Calculated properties

* Sr6Pd2Cu (No. 12): r2SCAN+rVV10 calculated band gap 0.0 eV
* GeAlSbSe (No. 156): TPSSh calculated band gap 1.3 eV
* senarmontite (Sb2O3): HSEsol calculated band gap 4.1 eV; vs measured: band gap 4.2 eV (senarmontite)
* Cs2AgNiO4 (No. 38): r2SCAN+U calculated band gap 1.3 eV
* YGaN2 (No. 156), (11-20) surface plane, d_slab = 5.3 Å: DFT-HSE06 calculated band gap 2.1 eV
* MgZnSSe (No. 160), -0.8% equibiaxial strain in (10-10): DFT (LDA) calculated band gap 2.0 eV
* Rh2AlSi2 (No. 12): DFT (LDA) calculated band gap 0.0 eV
* InSnBi (No. 216): DFT-HSE06 calculated band gap 0.0 eV
* Ni19Si12 (C2): DFT-r2SCAN calculated band gap 0.0 eV
* Fe5Ga (C2/m), no spin: DFT-HSE06 calculated band gap 0.0 eV
* OsAl2 (No. 139): DFT-HSE06 calculated band gap 1.0 eV
* Cs2Li4PSb (Pmm2): PBEsol+D3(BJ)+SOC calculated band gap 0.8 eV
* RbPrCdSe3 (No. 63): DFT-HSE06 (remark: doubtful) calculated band gap 2.9 eV
* Sc3Ga2 (No. 140): DFT-r2SCAN calculated band gap 0.0 eV
* InAlBSb3 (No. 31): r2SCAN+D3(BJ)-ATM calculated band gap 0.3 eV
* YSc2InN4 (No. 99): DFT-HSE06 calculated band gap 1.5 eV